Calculated properties

MgAlCrS4 [Imma] | r2SCAN | pressure coefficient of the band gap dE_g/dP 14.9 meV/GPa | calculated hydrostatic deformation potential of the gap (dE_g/dlnV) -1.31 eV | calculated dE_g^dir/d ln V -0.81 eV | volume dependence of the magnetic moment, ∂ln m/∂ln V 0.33 | inverse volume compressibility 87.6 GPa
AgZn$_{2}$GaO$_{4}$ [I$\bar{4}$2m] | r2SCAN | pressure coefficient of the band gap dE_g/dP 6.6 meV/GPa | calculated hydrostatic deformation potential of the gap (dE_g/dlnV) -0.88 eV | calculated dE_g^dir/d ln V -1.64 eV | inverse volume compressibility 133 GPa
Ba$_{2}$Ti$_{11}$O$_{24}$ [P1] | r2SCAN | pressure coefficient of the band gap dE_g/dP 11.6 meV/GPa | calculated hydrostatic deformation potential of the gap (dE_g/dlnV) -1.40 eV | inverse volume compressibility 120 GPa
HgZn3S4 [Pmn21] | r2SCAN | pressure coefficient of the band gap dE_g/dP 42.9 meV/GPa | calculated hydrostatic deformation potential of the gap (dE_g/dlnV) -3.12 eV | calculated dE_g^dir/d ln V -3.12 eV | inverse volume compressibility 72.7 GPa
PbSnTe$_{2}$ [P4/mmm] | r²SCAN+rVV10 | pressure coefficient of the band gap dE_g/dP -69.7 meV/GPa | calculated hydrostatic deformation potential of the gap (dE_g/dlnV) 3.19 eV | calculated dE_g^dir/d ln V 3.19 eV | inverse volume compressibility 45.8 GPa
CsZn4P3 [P4/mmm] | r2SCAN | pressure coefficient of the band gap dE_g/dP 12.4 meV/GPa | calculated hydrostatic deformation potential of the gap (dE_g/dlnV) -0.52 eV | calculated dE_g^dir/d ln V -0.52 eV | inverse volume compressibility 41.8 GPa
LaZr2F11 [Ibam] | r2SCAN | pressure coefficient of the band gap dE_g/dP 42.6 meV/GPa | calculated hydrostatic deformation potential of the gap (dE_g/dlnV) -3.46 eV | calculated dE_g^dir/d ln V -3.92 eV | inverse volume compressibility 81.3 GPa
Ba$_{3}$Gd$_{4}$O$_{9}$ [R3] | r2SCAN | pressure coefficient of the band gap dE_g/dP 19.3 meV/GPa | calculated hydrostatic deformation potential of the gap (dE_g/dlnV) -2.02 eV | calculated dE_g^dir/d ln V -2.02 eV | volume dependence of the magnetic moment, ∂ln m/∂ln V 0.02 | inverse volume compressibility 105 GPa